Simulation summary

## Mn2NiSe4 (Fd-3m, no. 227)
DFT-r2SCAN results
volume: 20.0 A^3/atom

## SnFeBa (Pmma, no. 51)
DFT-r2SCAN results
volume: 30.1 A^3/atom